First-principles data

Crystal  Symmetry  Theory  Unit cell volume [Å³]  Number of formula units Z
Ga4P3Sb  I-42m  GGA-PBEsol  351.2  2
Ra2SnO4  I4/mmm  HSE  242.2  2